{"compound": "tetragonal LaTeO", "space_group": "No. 139", "method": "PET-OMAD-S+D3(BJ) (machine-learned potential)", "volume of the unit cell [Å³]": 286.2, "number of atoms in the cell": 12}
{"compound": "L12 Ag3Au", "space_group": "Pm-3m", "method": "PBEsol", "volume of the unit cell [Å³]": 66.75, "number of formula units Z": 1, "volume per atom [Å³]": 16.69}
{"compound": "BaPd(IO3)4", "space_group": "P1", "method": "LDA", "volume of the unit cell [Å³]": 266.4, "number of formula units Z": 1}
{"compound": "monoclinic K2SnGeBr6", "space_group": "No. 6", "method": "PBEsol", "volume of the unit cell [Å³]": 338.7, "number of formula units Z": 1}
{"compound": "NiAuIn", "space_group": "Imma", "method": "PBEsol", "volume of the unit cell [Å³]": 215.6, "number of atoms in the cell": 12, "volume per atom [Å³]": 17.96}
{"compound": "orthorhombic RbNa2Ge2Br7", "space_group": "No. 44", "method": "r²SCAN+rVV10", "volume of the unit cell [Å³]": 722.9, "number of formula units Z": 2}
{"compound": "hexagonal Ba5Al5Sn", "space_group": "No. 187", "method": "r2SCAN", "volume of the unit cell [Å³]": 358.2, "number of formula units Z": 1}
{"compound": "hexagonal ThHg3", "space_group": "No. 194", "method": "r2SCAN", "volume of the unit cell [Å³]": 198.7, "number of atoms in the cell": 8, "volume per atom [Å³]": 24.84}
{"compound": "trigonal LiAlS2", "space_group": "No. 156", "method": "r2SCAN", "volume of the unit cell (4 atoms) [Å³]": 68.90}
{"compound": "cubic K3MoSe4", "space_group": "No. 217", "method": "MACE-MPA-0 (machine-learned potential)", "volume of the unit cell [Å³]": 531.3, "number of formula units Z": 2, "volume per atom [Å³]": 33.21}
{"compound": "tetragonal HfMn2Al5", "space_group": "No. 139", "method": "r2SCAN", "volume of the unit cell (16 atoms) [Å³]": 242.7}
{"compound": "tetragonal CsRbOs4O12", "space_group": "No. 119", "method": "PBEsol", "volume of the unit cell [Å³]": 517.0, "number of formula units Z": 2, "volume per atom [Å³]": 14.36}
{"compound": "hexagonal TiMo2AlC2", "space_group": "No. 194", "method": "r2SCAN", "volume of the unit cell [Å³]": 144.9, "number of formula units Z": 2}
{"compound": "monoclinic Ni3Pt5Si4", "space_group": "No. 5", "method": "PET-OMat-S (machine-learned potential)", "volume of the unit cell (24 atoms) [Å³]": 350.8, "volume per atom [Å³]": 14.62}
{"compound": "trigonal Cd2BiAsTe6", "space_group": "No. 157", "method": "PBE", "volume of the unit cell [Å³]": 325.6, "number of atoms in the cell": 10}
{"compound": "Cu3Au-type ZrIr3", "method": "LDA", "volume of the unit cell (4 atoms) [Å³]": 59.39, "volume per atom [Å³]": 14.85}
{"compound": "RhPt", "space_group": "R-3m", "method": "rVV10", "volume of the unit cell (hexagonal axes) [Å³]": 92.24, "number of atoms in the cell": 6}
{"compound": "KPdF4", "space_group": "C2/c", "method": "r²SCAN+rVV10", "volume of the unit cell (Z = 4) [Å³]": 342.7}
{"compound": "monoclinic In2B2AlP5", "space_group": "No. 8", "method": "PBEsol", "volume of the unit cell (Z = 2) [Å³]": 357.5}
{"compound": "cubic UIn3", "space_group": "No. 221", "method": "PBEsol", "remark": "not the ground state", "volume of the unit cell (Z = 1) [Å³]": 94.53, "volume per atom [Å³]": 23.63}
{"compound": "wurtzite AlSb", "space_group": "P63mc", "method": "LDA", "volume of the unit cell [Å³]": 114.8, "number of atoms in the cell": 4, "volume per atom [Å³]": 28.69}
{"compound": "tetragonal In2GeSTe2", "space_group": "No. 107", "method": "PET-OMAD-S (machine-learned potential)", "volume of the unit cell (Z = 2) [Å³]": 306.2}
{"compound": "La2Br5Cl", "space_group": "Pm", "method": "PBEsol", "volume of the unit cell [Å³]": 235.9, "number of formula units Z": 1}
{"compound": "cubic ordered ZnTe0.75Se0.25", "space_group": "No. 215", "method": "PBEsol+D3(BJ)", "volume of the unit cell (8 atoms) [Å³]": 211.8}